First-principles data

compound	symmetry	case	functional	transverse wave speed cT in a polycrystalline solid [km/s]	Debye characteristic temperature from elastic data [K]
BiNiSc2	No. 38	-	DFT-PBEsol	2.449	297.1
In2Lu3ScZn2	No. 107	-	PET-OMAD-S (machine-learned potential)	1.801	215.7
CaGe6Mg8Sr	No. 139	-	PET-OMAD-S (machine-learned potential)	2.784	328.7
Hg3La2Si2Zn3	No. 5	-	SevenNet-0 (machine-learned potential)	1.312	158.0
Rb2PdPtO4	C2	C2 order	SevenNet-0 (machine-learned potential)	1.517	179.3
BaP2SrZn	No. 36	-	DFT-PBEsol	2.539	283.9
CdHgS4Se2Zn4	No. 8	-	DFT-PBEsol	2.182	260.2
CrGaNb2O8	No. 12	-	DFT-PBEsol	2.987	427.9
Al3GaP3Sb	No. 160	-	DFT-PBEsol	3.483	409.8
InMg2NaS2Se2	No. 42	-	PET-OMAD-S (machine-learned potential)	1.879	212.7
BeN2Si	No. 29	-	PET-MAD-S 1.6 (machine-learned potential)	7.142	1143
anticotunnite Li2S	-	-	PBEsol+D3(BJ)	4.036	560.9